DFT results

Compound & Space group & Theory & Result \\
\hline
rock-salt cadmium oxide & - & SevenNet-0 (machine-learned potential) & conventional cell volume (8 atoms) 109.5 Å³; volume per atom 13.68 Å³ \\
W$_3$NbSe$_8$ & P$\bar{6}$m2, #187 & GFN1-xTB (tight binding) & conventional cell volume 223.0 Å³; number of atoms in the cell 12 \\
IrCuAl$_4$ & I422, #97 & DFT (LDA) & conventional cell volume (Z = 2) 176.3 Å³ \\
Sc$_6$SiSe$_5$ & C2/m, #12 & DFT-r2SCAN & conventional cell volume (Z = 2) 492.2 Å³ \\
Ru$_5$Zr$_2$Si$_3$ & Cmc2$_1$, #36 & DFT-r2SCAN & conventional cell volume (Z = 4) 592.8 Å³; volume per atom 14.82 Å³ \\
ScAgS$_2$ & P$\bar{4}$m2, #115 & vdW-DF & conventional cell volume (Z = 1) 103.9 Å³ \\
Sb (antimony) & Fm$\bar{3}$m, #225 & MS2 & conventional cell volume 103.4 Å³; number of atoms in the cell 4 \\
Ti3Fe2Zn & P4/mmm & N12 & conventional cell volume 79.69 Å³; number of formula units Z 1 \\